Computed values

Calculations on NdBi2 (space group Cmce) with r²SCAN with the coupling to phonons yield an electronic heat capacity coefficient γel (r2SCAN functional) of 3.05 mJ/(mol K²).